First-principles data

| crystal | symmetry | system | functional | remark | result |
|---|---|---|---|---|---|
| Na4SnSe4 | P-421c, #114 | - | r²SCAN and r²SCAN+rVV10 | signs depend on the cell's orientation | electro-optical coefficient r41 -2.49 pm/V; electro-optical coefficient r63 -1.96 pm/V |
| hexagonal VP (10-10) on an orthorhombic ScAlN2 (100) [wurtzite (11-20)] substrate | - | - | r²SCAN+rVV10 | this method failed a lab check: work of separation | ideal work of separation (W_sep) 1.87 J/m^2 |
| Fe2InO4 | Cm, #8 | - | r²SCAN+U shifted to the HSE06 gap | - | refractive index n (λ → ∞) 2.50; ion-clamped dielectric constant 6.27; refractive index at 589 nm 2.07; double refraction at long wavelengths 0.799; Δn at 589 nm 0.604; energy at which direct absorption first reaches 1 per micrometre 0.99 eV |
| Pt2RhSi | Fmmm, #69 | - | r2SCAN | - | principal EFG component V_zz at the Rh site -3.44 ×10²¹ V/m²; principal EFG component V_zz at the Si site -3.62 ×10²¹ V/m²; EFG asymmetry parameter η at the Si site 0.34 |
| NiC4O4·6H2O | P21/c, #14 | - | r²SCAN+U+rVV10 | - | electron band mass 3.60 m_0 |
| Mg4RhIrSn2 | P-6m2, #187 | - | r2SCAN | - | real relative permittivity (n² − k²) at 633 nm -1.9; optical dielectric constant (imaginary part, 633 nm) 16 |
| Ca2Pb | Pnma | Pb vacancy, in the growth that favours it most | r²SCAN with HSE06 band edges | - | formation energy with the Fermi level at midgap 0.76 eV |
| AuCrTe2 | R-3m | - | r²SCAN+rVV10 | - | B/G 3.54; compressional wave velocity 3.18 km s⁻¹; transverse sound velocity 1.44 km s⁻¹; average speed of sound 1.62 km s⁻¹; T_Debye 160 K; minimum lattice contribution to the thermal conductivity 0.37 W/m-K |